Sr-Ag-Al compound Sr₂Ag₄Al₃ (Fmmm) / DFT-r2SCAN / bulk resistivity times mean free path along the axis where the product is largest 16.4 ×10⁻¹⁶ Ω m²